| crystal | space group | functional | incompressibility [GPa] |
|---|---|---|---|
| Be4TeSe3 | Pmm2 | r²SCAN+rVV10 | 75 |
| LaZn₃Al | No. 67 | r2SCAN | 78 |
| BaSr(SeO4)2 | R-3 | r2SCAN | 45 |
| CoNi₃Pt₂ | No. 2 | r2SCAN | 213 |
| Hf₄RhIn | No. 123 | r2SCAN | 127 |
| TiMn2 | Cmcm | r2SCAN | 52 |
| huntite-type GdFe₃(BO₃)₄ | - | vdW-DF-cx, Reuss's bound, as under hydrostatic pressure | 159 |
| InAu2AsTe4 | P1 | r2SCAN | 18 |
| CaPb₂MoO₆ | No. 12 | PBEsol | 107 |
| Al₂P₂Se₆ | No. 146 | r²SCAN+rVV10 | 32 |
| Tl₂Se | No. 164 | r²SCAN+rVV10 | 23 |
| AgCu2VSe4 | P-42m | r2SCAN | 33 |